Calculated properties

Task: estimate the r²SCAN+rVV10 result for amorphous 37Ta2O5–50.7MgO–12.3HfO2 (mol%) (remark: a learned potential made the glass).
Answer: mean Born charge (Hf) 4.92 e, mean Born charge (Mg) 2.30 e, mean Born charge (O) -2.29 e and mean Born charge (Ta) 5.67 e

Q: What does r2SCAN give for BaSrZrSnO6 in F-43m?
A: The volume is 14.1 Å³ per atom.

Task: estimate the r²SCAN shifted to the HSE06 gap result for Rb3LiTi7O16 in P1.
Answer: refractive index at long wavelengths 2.00, electronic permittivity 4.02, refractive index at 589 nm 2.06, birefringence at long wavelengths 0.178, birefringence at 589 nm 0.200 and Abbe number 26

Q: What does HSE06 give for Ta4Ru3RhGa2Al2 in Imm2, no. 44 (remark: doubtful: the cell and its end members may not have kept one structure)?
A: The energy of mixing from Ta2Rh2GaAl and Ta2Ru2GaAl in the P-6m2 structure is -13.79 meV/atom.